Computed values

With r2SCAN + spin-orbit coupling, we obtain for CB electrons in Si2Te3S (Cm) (remark: The undoped crystal's own electrons and holes change the coefficient by 10 μV/K or more up to 10¹⁸ per cm³ at 900 K, and the second set's often at heavier doping and lower temperature too. Those values hang on the gap, and on giving electrons and holes the same relaxation time. r2SCAN usually makes a gap too narrow. HSE06 gives these bands a gap of 1.38 eV) a (S²σ/τ)_max at T = 300 K of 3.2 ×10¹⁰ W/(m K² s), a (S²σ/τ)_max at T = 600 K of 9.1 ×10¹⁰ W/(m K² s) and a (S²σ/τ)_max at T = 900 K of 17 ×10¹⁰ W/(m K² s).
Calculations on mobile holes (h⁺) in Ba3SrGe2O8 (P-3m1) with HSE06 + spin-orbit coupling (remark: The holes are so heavy that they may hop rather than move in bands, which the calculation assumes) yield a (S²σ/τ)_max at T = 300 K of 12 ×10¹⁰ W/(m K² s), a (S²σ/τ)_max at T = 600 K of 19 ×10¹⁰ W/(m K² s) and a (S²σ/τ)_max at T = 900 K of 23 ×10¹⁰ W/(m K² s).
Calculations on mobile holes (h⁺) in C6H4Cu2N4S2 (P2_1/c) with r2SCAN + spin-orbit coupling (remark: The undoped crystal's own electrons and holes change the coefficient by 10 μV/K or more up to 10¹⁹ per cm³ at 900 K, and the second set's often at heavier doping and lower temperature too. Those values hang on the gap, and on giving electrons and holes the same relaxation time. r2SCAN usually makes a gap too narrow. HSE06 gives these bands a gap of 2.05 eV) yield a (S²σ/τ)_max at T = 300 K of 13 ×10¹⁰ W/(m K² s), a (S²σ/τ)_max at T = 600 K of 30 ×10¹⁰ W/(m K² s) and a (S²σ/τ)_max at T = 900 K of 39 ×10¹⁰ W/(m K² s).
With r2SCAN + spin-orbit coupling, we obtain for mobile holes (h⁺) in NbO2 (P2/c) (remark: The undoped crystal's own electrons and holes change the coefficient by 10 μV/K or more up to 10²¹ per cm³ at 300 K, up to 10²¹ at 600 K and up to 10²¹ at 900 K, and the second set's often at heavier doping and lower temperature too. Those values, of which some even have their sign reversed, hang on the overlap, and on giving electrons and holes the same relaxation time. r2SCAN can close a real gap) a (S²σ/τ)_max at T = 300 K of 1.2 ×10¹⁰ W/(m K² s), a (S²σ/τ)_max at T = 600 K of 1.4 ×10¹⁰ W/(m K² s) and a (S²σ/τ)_max at T = 900 K of 0.58 ×10¹⁰ W/(m K² s).
Calculations on holes in LaInOSe2 (P4/nmm) with HSE06 + spin-orbit coupling yield a (S²σ/τ)_max at T = 300 K of 4.5 ×10¹⁰ W/(m K² s), a (S²σ/τ)_max at T = 600 K of 14 ×10¹⁰ W/(m K² s) and a (S²σ/τ)_max at T = 900 K of 27 ×10¹⁰ W/(m K² s).
With r2SCAN + spin-orbit coupling, we obtain for CB electrons in Li5SbO5 (C2/m) a (S²σ/τ)_max at T = 300 K of 3.1 ×10¹⁰ W/(m K² s), a (S²σ/τ)_max at T = 600 K of 8.6 ×10¹⁰ W/(m K² s) and a (S²σ/τ)_max at T = 900 K of 15 ×10¹⁰ W/(m K² s).
Calculations on mobile holes (h⁺) in AuGeAs (C2) with r2SCAN + spin-orbit coupling (remark: The undoped crystal's own electrons and holes change the coefficient by 10 μV/K or more up to 10¹⁹ per cm³ at 600 K and up to 10²⁰ at 900 K, and the second set's often at heavier doping and lower temperature too. Those values hang on the gap, and on giving electrons and holes the same relaxation time. r2SCAN usually makes a gap too narrow. HSE06 gives these bands a gap of 0.46 eV) yield a peak thermoelectric power factor per relaxation time at 300 K for a thermopower magnitude of 100 μV/K or more of 11 ×10¹⁰ W/(m K² s) and a peak thermoelectric power factor per relaxation time at 600 K for a thermopower magnitude of 100 μV/K or more of 53 ×10¹⁰ W/(m K² s).
Calculations on mobile holes (h⁺) in CdAl4As4Se (R3m) with HSE06 + spin-orbit coupling yield a peak thermoelectric power factor per relaxation time at 300 K for a thermopower magnitude of 100 μV/K or more of 4.3 ×10¹⁰ W/(m K² s).
With HSE06 + spin-orbit coupling, we obtain for CB electrons in BaAg2ZrS4 (I222) a (S²σ/τ)_max at T = 300 K of 7.0 ×10¹⁰ W/(m K² s), a (S²σ/τ)_max at T = 600 K of 19 ×10¹⁰ W/(m K² s) and a (S²σ/τ)_max at T = 900 K of 29 ×10¹⁰ W/(m K² s).
Calculations on CB electrons in BaZnSiO4 (P6_3) with HSE06 + spin-orbit coupling yield a (S²σ/τ)_max at T = 300 K of 2.8 ×10¹⁰ W/(m K² s), a (S²σ/τ)_max at T = 600 K of 8.8 ×10¹⁰ W/(m K² s) and a (S²σ/τ)_max at T = 900 K of 16 ×10¹⁰ W/(m K² s).
With HSE06 + spin-orbit coupling, we obtain for electrons in cubic YOF (F-43m) a (S²σ/τ)_max at T = 300 K of 17 ×10¹⁰ W/(m K² s), a (S²σ/τ)_max at T = 600 K of 44 ×10¹⁰ W/(m K² s) and a (S²σ/τ)_max at T = 900 K of 64 ×10¹⁰ W/(m K² s).
With HSE06 + spin-orbit coupling, we obtain for CB electrons in Zr4O5N2 (I4cm) a (S²σ/τ)_max at T = 300 K of 3.7 ×10¹⁰ W/(m K² s), a (S²σ/τ)_max at T = 600 K of 9.9 ×10¹⁰ W/(m K² s) and a (S²σ/τ)_max at T = 900 K of 16 ×10¹⁰ W/(m K² s).
Calculations on mobile holes (h⁺) in Ru2ZrSi (Fm-3m) with r2SCAN + spin-orbit coupling (remark: The undoped crystal's own electrons and holes change the coefficient by 10 μV/K or more up to 10¹⁹ per cm³ at 600 K and up to 10¹⁹ at 900 K, and the second set's often at heavier doping and lower temperature too. Those values hang on the gap, and on giving electrons and holes the same relaxation time. HSE06 gives these bands a gap of 0.89 eV) yield a (S²σ/τ)_max at T = 300 K of 4.5 ×10¹⁰ W/(m K² s), a (S²σ/τ)_max at T = 600 K of 14 ×10¹⁰ W/(m K² s) and a (S²σ/τ)_max at T = 900 K of 35 ×10¹⁰ W/(m K² s).
With r2SCAN + spin-orbit coupling, we obtain for mobile holes (h⁺) in CaYCuTe3 (P2_1/m) (remark: The undoped crystal's own electrons and holes change the coefficient by 10 μV/K or more up to 10¹⁸ per cm³ at 600 K and up to 10¹⁹ at 900 K, and the second set's often at heavier doping and lower temperature too. Those values, of which some even have their sign reversed, hang on the gap, and on giving electrons and holes the same relaxation time. r2SCAN usually makes a gap too narrow. HSE06 gives these bands a gap of 0.92 eV) a (S²σ/τ)_max at T = 300 K of 6.8 ×10¹⁰ W/(m K² s), a (S²σ/τ)_max at T = 600 K of 15 ×10¹⁰ W/(m K² s) and a (S²σ/τ)_max at T = 900 K of 21 ×10¹⁰ W/(m K² s).
Calculations on CB electrons in As2Te5 (C2/m) with r2SCAN + spin-orbit coupling (remark: The undoped crystal's own electrons and holes change the coefficient by 10 μV/K or more up to 10²⁰ per cm³ at 300 K, up to 10²⁰ at 600 K and up to 10²⁰ at 900 K, and the second set's often at heavier doping and lower temperature too. Those values, of which some even have their sign reversed, hang on the overlap, and on giving electrons and holes the same relaxation time. r2SCAN can close a real gap. HSE06 gives these bands no gap) yield a peak thermoelectric power factor per relaxation time at 600 K for a thermopower magnitude of 100 μV/K or more of 23 ×10¹⁰ W/(m K² s) and a peak thermoelectric power factor per relaxation time at 900 K for a thermopower magnitude of 100 μV/K or more of 45 ×10¹⁰ W/(m K² s).
With HSE06 + spin-orbit coupling, we obtain for mobile holes (h⁺) in BaAg2SnS4 (I222) a (S²σ/τ)_max at T = 300 K of 2.9 ×10¹⁰ W/(m K² s), a (S²σ/τ)_max at T = 600 K of 8.0 ×10¹⁰ W/(m K² s) and a (S²σ/τ)_max at T = 900 K of 14 ×10¹⁰ W/(m K² s).
Calculations on mobile holes (h⁺) in HoBi (Fm-3m) with HSE06 yield a (S²σ/τ)_max at T = 300 K of 0.23 ×10¹⁰ W/(m K² s), a (S²σ/τ)_max at T = 600 K of 0.91 ×10¹⁰ W/(m K² s) and a (S²σ/τ)_max at T = 900 K of 1.9 ×10¹⁰ W/(m K² s).
With r2SCAN + spin-orbit coupling, we obtain for mobile holes (h⁺) in Rb2CrO4 (Pnma) (remark: The holes are so heavy that they may hop rather than move in bands, which the calculation assumes) a (S²σ/τ)_max at T = 300 K of 7.3 ×10¹⁰ W/(m K² s).
With r2SCAN + spin-orbit coupling, we obtain for CB electrons in Cs2HfI6 (Fm-3m) a (S²σ/τ)_max at T = 300 K of 19 ×10¹⁰ W/(m K² s), a (S²σ/τ)_max at T = 600 K of 24 ×10¹⁰ W/(m K² s) and a (S²σ/τ)_max at T = 900 K of 23 ×10¹⁰ W/(m K² s).
Calculations on mobile holes (h⁺) in MgZnSn2As4 (I-4) with HSE06 + spin-orbit coupling yield a (S²σ/τ)_max at T = 300 K of 7.7 ×10¹⁰ W/(m K² s), a (S²σ/τ)_max at T = 600 K of 28 ×10¹⁰ W/(m K² s) and a (S²σ/τ)_max at T = 900 K of 54 ×10¹⁰ W/(m K² s).
With HSE06 + spin-orbit coupling, we obtain for mobile holes (h⁺) in Zn2SnSiAs4 (I-42m) a (S²σ/τ)_max at T = 300 K of 8.5 ×10¹⁰ W/(m K² s), a (S²σ/τ)_max at T = 600 K of 33 ×10¹⁰ W/(m K² s) and a (S²σ/τ)_max at T = 900 K of 68 ×10¹⁰ W/(m K² s).
Calculations on mobile holes (h⁺) in Ga8SbAs7 (F-43m) with r2SCAN + spin-orbit coupling (remark: The undoped crystal's own electrons and holes change the coefficient by 10 μV/K or more up to 10¹⁸ per cm³ at 600 K and up to 10¹⁹ at 900 K, and the second set's often at heavier doping and lower temperature too. Those values, of which some even have their sign reversed, hang on the gap, and on giving electrons and holes the same relaxation time. r2SCAN usually makes a gap too narrow. HSE06 gives these bands a gap of 0.83 eV) yield a peak thermoelectric power factor per relaxation time at 300 K for a thermopower magnitude of 100 μV/K or more of 5.0 ×10¹⁰ W/(m K² s) and a peak thermoelectric power factor per relaxation time at 600 K for a thermopower magnitude of 100 μV/K or more of 21 ×10¹⁰ W/(m K² s).
Calculations on CB electrons in CaCd2As2 (P-3m1) with HSE06 + spin-orbit coupling yield a (S²σ/τ)_max at T = 300 K of 2.6 ×10¹⁰ W/(m K² s), a (S²σ/τ)_max at T = 600 K of 9.9 ×10¹⁰ W/(m K² s) and a (S²σ/τ)_max at T = 900 K of 25 ×10¹⁰ W/(m K² s).
With r2SCAN + spin-orbit coupling, we obtain for CB electrons in Bi3TaO7 (P-1) a (S²σ/τ)_max at T = 300 K of 14 ×10¹⁰ W/(m K² s), a (S²σ/τ)_max at T = 600 K of 16 ×10¹⁰ W/(m K² s) and a (S²σ/τ)_max at T = 900 K of 14 ×10¹⁰ W/(m K² s).